First-principles data

Within r²SCAN with HSE06's shift, amorphous Si78C22 at 2.298 g/cm³ (remark: a learned potential made the glass; this method failed a lab check: refractive index) is found to have a refractive index (633 nm) of 3.748.
glassy Sn$_{0.58}$Ga$_{0.25}$Zn$_{0.17}$O$_{1.7}$ was studied in r²SCAN with HSE06's shift (remark: a learned potential made the glass), where its refractive index (633 nm) equals 2.034.
Within r²SCAN with HSE06's shift, amorphous Zn65Sn22Al13 oxide (remark: a learned potential made the glass) is found to have a refractive index (633 nm) of 1.992.
Within r²SCAN with HSE06's shift, glassy In$_{0.3}$Al$_{0.28}$Sn$_{0.24}$Zn$_{0.18}$O$_{1.53}$ (remark: a learned potential made the glass) is found to have a refractive index (633 nm) of 1.968.
glassy SiNH (atomic ratio Si:N:H = 77:13:10, ρ = 2.228 g/cm³) was studied in r²SCAN with HSE06's shift (remark: a learned potential made the glass; this method failed a lab check: refractive index), where its refractive index (633 nm) equals 3.843.
Within r²SCAN with HSE06's shift, amorphous Zn57In24Hf14Al5 oxide (remark: a learned potential made the glass) is found to have a refractive index (633 nm) of 2.016.
Within r²SCAN with HSE06's shift, glassy Ga$_{0.94}$Zn$_{0.06}$O$_x$ (remark: a learned potential made the glass) is found to have a refractive index (633 nm) of 1.895.
glassy SiCNH (atomic ratio Si:C:N:H = 49:14:20:17, ρ = 2.000 g/cm³) was studied in r²SCAN with HSE06's shift (remark: a learned potential made the glass; this method failed a lab check: refractive index), where its refractive index (633 nm) equals 2.493.